Task: estimate the Boltzmann equation in r²SCAN+rVV10 result for AgCd2AlTe4 (space group #121).
Answer: share of the lattice thermal conductivity that is tunnelling between modes at 300 K by the Boltzmann equation in r2SCAN 4.00 %, ratio of the lattice thermal conductivity in r2SCAN with dispersion forces at 300 K in the best direction to that in the worst 1, lattice thermal conductivity in r2SCAN with dispersion forces at 300 K in the worst direction 2.11 W/(m K), mean width of the phonons, as a share of their frequency, in r2SCAN with dispersion forces at 300 K 2.7 % and mean lattice thermal conductivity at 300 K by the Boltzmann equation in r2SCAN 2.11 W/(m K)

Task: estimate the Boltzmann equation in r²SCAN result for Ag2ZnSiTe4 (space group I-4).
Answer: share of the lattice thermal conductivity that is tunnelling between modes at 300 K by the Boltzmann equation in r2SCAN 6.85 %, ratio of the lattice thermal conductivity in r2SCAN at 300 K in the best direction to that in the worst 1.06, lattice thermal conductivity in r2SCAN at 300 K in the worst direction 1.21 W/(m K), mean width of the phonons, as a share of their frequency, in r2SCAN at 300 K 3.8 % and mean lattice thermal conductivity at 300 K by the Boltzmann equation in r2SCAN 1.26 W/(m K)

Task: estimate the Boltzmann equation in r²SCAN result for Ba5Ga6O14 (space group Cmc21).
Answer: share of the lattice thermal conductivity that is tunnelling between modes at 300 K by the Boltzmann equation in r2SCAN 23.04 % and mean width of the phonons, as a share of their frequency, at 300 K by the Boltzmann equation in r2SCAN 2.53 %

Task: estimate the Boltzmann equation in r²SCAN result for ordered Mg0.25Zn0.75O (space group #8).
Answer: share of the lattice thermal conductivity that is tunnelling between modes at 300 K by the Boltzmann equation in r2SCAN 1.00 %, ratio of the lattice thermal conductivity in r2SCAN at 300 K in the best direction to that in the worst 1.22, lattice thermal conductivity in r2SCAN at 300 K in the worst direction 26.29 W/(m K), mean width of the phonons, as a share of their frequency, in r2SCAN at 300 K 0.9 % and mean lattice thermal conductivity at 300 K by the Boltzmann equation in r2SCAN 28.29 W/(m K)

Task: estimate the Boltzmann equation in r²SCAN result for CaAs2P (space group #2).
Answer: share of the lattice thermal conductivity that is tunnelling between modes at 300 K by the Boltzmann equation in r2SCAN 3.17 % and mean width of the phonons, as a share of their frequency, at 300 K by the Boltzmann equation in r2SCAN 1.73 %

Q: What does Boltzmann equation in r²SCAN give for ordered MgTe0.25Se0.5S0.25 (space group #115)?
A: The share of the lattice thermal conductivity that is tunnelling between modes at 300 K by the Boltzmann equation in r2SCAN is 0.66 %, the ratio of the best direction's lattice thermal conductivity to the worst's at 300 K by the Boltzmann equation in r2SCAN is 1.80, the lattice thermal conductivity in its worst direction at 300 K by the Boltzmann equation in r2SCAN is 6.86 W/(m K), the mean width of the phonons, as a share of their frequency, at 300 K by the Boltzmann equation in r2SCAN is 0.79 % and the mean lattice thermal conductivity in r2SCAN at 300 K is 10.5 W/(m K).

Q: What does Boltzmann equation in r²SCAN give for scheelite-type calcium wolframate?
A: The share of the lattice thermal conductivity that is tunnelling between modes at 300 K by the Boltzmann equation in r2SCAN is 12.77 %, the ratio of the best direction's lattice thermal conductivity to the worst's at 300 K by the Boltzmann equation in r2SCAN is 1.10, the lattice thermal conductivity in its worst direction at 300 K by the Boltzmann equation in r2SCAN is 2.66 W/(m K), the mean width of the phonons, as a share of their frequency, at 300 K by the Boltzmann equation in r2SCAN is 2.76 % and the mean lattice thermal conductivity in r2SCAN at 300 K is 2.83 W/(m K).
In the lab, it shows a thermal conductivity of 4.6 W/(m K) (single crystal).

Task: estimate the Boltzmann equation in r²SCAN result for calcium scandium oxide (space group #62).
Answer: share of the lattice thermal conductivity that is tunnelling between modes at 300 K by the Boltzmann equation in r2SCAN 9.64 %, ratio of the best direction's lattice thermal conductivity to the worst's at 300 K by the Boltzmann equation in r2SCAN 2.40, lattice thermal conductivity in r2SCAN at 300 K in the worst direction 4.78 W/(m K), mean width of the phonons, as a share of their frequency, at 300 K by the Boltzmann equation in r2SCAN 1.83 % and mean lattice thermal conductivity at 300 K by the Boltzmann equation in r2SCAN 7.04 W/(m K)